Calculated properties

When orthorhombic PtBa<sub>2</sub>O<sub>3</sub> (space group No. 71) is calculated with HSE06 + SOC, the a-axis electrical conductivity per relaxation time σ/τ of the undoped material at 900 K is 0.00018 ×10¹⁸ per Ω m s, the relaxation-time-normalized electrical conductivity of the undoped crystal parallel to the b axis at 900 K is 0.0018 ×10¹⁸ per Ω m s and the intrinsic electrical conductivity in the c direction divided by the relaxation time at 900 K is 2.9e-05 ×10¹⁸ per Ω m s. When trigonal In<sub>4</sub>B<sub>2</sub>As<sub>5</sub>Sb (space group No. 156) is calculated with BEEF-vdW, the elastic stiffness constant C<sub>44</sub> is 20.44 GPa, the ν<sub>H</sub> is 0.348, the estimated Vickers hardness (empirical correlation) is 2.581 GPa, the polycrystalline longitudinal elastic wave velocity v<sub>l</sub> is 3.740 km/s, the transverse sound velocity v<sub>t</sub> of the polycrystalline aggregate is 1.804 km/s and the θ<sub>D</sub> from elastic constants is 204.5 K. When tetragonal NiSrAsH (space group No. 129) is calculated with DFT (r2SCAN), the Im ε<sub>inter</sub> at ħω = 0.5 eV is 4.9, the Im ε<sub>inter</sub> at ħω = 0.75 eV is 1.2, the Im ε<sub>inter</sub> at ħω = 1 eV is 0.82, the Im ε<sub>inter</sub> at ħω = 1.25 eV is 0.61, the Im ε<sub>inter</sub> at ħω = 1.5 eV is 6.7 and the Im ε<sub>inter</sub> at ħω = 2 eV is 6.4. We ran r²SCAN with HSE06 band edges on a P vacancy in orthorhombic SnBeAsP (space group No. 24) and found that its (+/0) thermodynamic transition level above the valence band edge is 0.48 eV, its (+/0) thermodynamic transition level below the conduction band edge is 0.90 eV, its (0/-) thermodynamic transition level above the valence band edge is 0.85 eV and its (0/-) thermodynamic transition level below the conduction band edge is 0.52 eV.